## CaCl2 (space group P4_2/mnm, #136), n-type carriers
HSE06 with spin–orbit coupling results
(S²σ/τ)_max at T = 600 K subject to abs(S) ≥ 100 μV/K: 22 ×10¹⁰ W/(m K² s)

## Mn2CoSn (space group F-43m), +1.2% uniaxial strain along [111]
optB88-vdW results
N(E) within ~0.2 eV of EF: 1.400 states/eV per atom
Fermi velocity averaged over the Fermi surface: 2.016 10⁵ m/s
DOS spin polarization near EF: -58.60 %
largest atomic spin magnetic moment: 3.155 μB

## (60-1)-oriented Sn5Se6 surface (space group C2/m, #12)
r²SCAN+rVV10 results
remark: perhaps lowered by a distortion
specific surface energy: 0.26 J/m^2

## SbTe (space group P-3m1, #164), substitutional Sn impurity at the Sb site (SnSb) (site 1 of 3), 1 in 24
r²SCAN+D3(BJ) results
a: 4.286 Å
lattice parameter c: 24.21 Å
doped-site bond distance d_avg, averaged over the 6 nearest neighbours: 3.109 Å
atomic volume change ΔΩ/Ω0: -0.570 %

## CuAlBr3Cl (space group P1, #1)
r²SCAN+rVV10 results
Al–Cl nearest-neighbor distance: 2.16 Å
Al–Br nearest-neighbor distance: 2.32 Å
Cu–Cl nearest-neighbor distance: 2.32 Å

## PaSiBr (space group R-3m, #166)
DFT-HSE06 results
largest absolute integrated magnetization in any Pa atomic sphere: 0.84 μB

## NdNi2Al3 (space group P6/mmm, #191)
DFT-r2SCAN results
5d orbital population per Nd atom (occupied states): 2.4
occupied Nd 5d band center relative to the Fermi level: -2.16 eV
3d orbital population per Ni atom (occupied states): 8.9
occupied Ni 3d band center relative to the Fermi level: -1.84 eV
3p orbital population per Al atom (occupied states): 2.3
occupied Al 3p band center relative to the Fermi level: -3.19 eV

## WMnB (space group Pmma, #51)
DFT-r2SCAN results
5d orbital population per W atom (occupied states): 4.9
occupied W 5d band center relative to the Fermi level: -3.64 eV
3d orbital population per Mn atom (occupied states): 5.8
occupied Mn 3d band center relative to the Fermi level: -2.47 eV
2p orbital population per B atom (occupied states): 2.7
occupied B 2p band center relative to the Fermi level: -4.74 eV

## Cu2MgSiSe2S2 (space group C2, #5), n-type carriers
HSE06 with spin–orbit coupling results
Seebeck coefficient α for a doping density of 1e+18/cm³ at 300 K: -300 μV K⁻¹
Seebeck coefficient α for a doping density of 1e+19/cm³ at 300 K: -126 μV K⁻¹
Seebeck coefficient α for a doping density of 1e+20/cm³ at 300 K: -33 μV K⁻¹

## MgZnTeSe (space group R3m)
DFT-r2SCAN results
CBM shift per unit temperature at 300 K excluding lattice expansion: -0.28 meV/K
CBM ZPR (fixed lattice): -34 meV
conduction band edge shift at 300 K (fixed lattice): -101 meV

## HfNb3N4 (space group Pmmm, #47)
DFT-PBEsol results
ΘD (elastic): 588.8 K

## Ba2SrInO (space group P4/mmm, #123)
r²SCAN+rVV10 results
2p orbital population per O atom (occupied states): 5.4
occupied O 2p band center relative to the Fermi level: -3.77 eV

## (11-2)-oriented C3H6N7NaO2 surface (space group C2/c, #15), top layer half a plane of Na2H6, then CH2NO2
r²SCAN+rVV10 results
specific surface energy: 0.28 J/m^2

## Pt5Ni4 (space group C2/m, #12)
PET-OMat-S (machine-learned potential) results
lowest optical-branch frequency at the BZ center (negative for an imaginary mode): 66.66 1/cm

## ScRhAu4 (space group C2/m, #12)
DFT-r2SCAN results
D(EF) with spin-orbit interaction: 0.54 per eV per atom

## ordered Mg0.2Cd0.8O (space group I4/m, #87)
DFT-r2SCAN results
shear modulus μ: 60.0 GPa
Young modulus: 159 GPa
Poisson's ratio ν: 0.32
density ρ: 7.44 g/cc
incompressibility K: 149 GPa
elastic anisotropy (universal index): 0.03

## K2ErBiTe4 (space group P2/m, #10)
DFT-HSE06 results
remark: 4f levels left out
calculated smallest direct gap: 2.24 eV

## P-4m2 InGaP2(100) [zincblende (110)] on I-42d AgAlSe2(101)
r²SCAN+rVV10 with HSE06 band edges results
valence band discontinuity ΔEv (positive if higher in InGaP2): 0.42 eV
conduction band discontinuity ΔEc (positive if higher in InGaP2): -0.11 eV

## ZnAu2GeTe4 (space group I-42m, #121)
r²SCAN+rVV10 results
remark: has imaginary modes; may be too low, without LO-TO splitting
maximum phonon wavenumber: 216 1/cm

## Pt2Si (space group I4/mmm), -1% uniaxial strain along [110]
DFT-r2SCAN results
calculated bandgap: 0.00 eV

## PrRu2Al10 (space group Cmcm, #63)
r²SCAN, from the optical spectrum results
Drude plasma energy ħω_p: 2.23 eV

## CrZrNbO6 (space group P4_2nm, #102)
r²SCAN+U results
remark: without LO-TO splitting
highest Γ-point phonon frequency: 811 1/cm

## Cs2NdGdS4 (space group P-3m1, #164)
r²SCAN+rVV10 results
valence-band separation Ev1 − Ev2 within the VBM spin channel: 0.00 eV

## AgO (space group P21/c)
r²SCAN with spin–orbit coupling results
energy separation of the spin-split valence bands: 0.00 meV
k-linear spin-splitting coefficient of the valence band: 0.00 eV Å
energy separation of the spin-split conduction bands: 0.00 meV
spin-splitting parameter α of the conduction band: 0.00 eV Å